Computed values

| Formula | Symmetry | Method | Result |
|---|---|---|---|
| Lu2AuAlSe5 | P3m1 | rev-vdW-DF2 | volume of the conventional unit cell 213.7 Å³; number of formula units Z 1; volume per atom 23.74 Å³ |
| AlGa$_{3}$Cu$_{4}$Y$_{2}$ | P$\bar{4}$m2, No. 115 | r2SCAN | volume of the conventional unit cell 168.3 Å³; number of formula units Z 1 |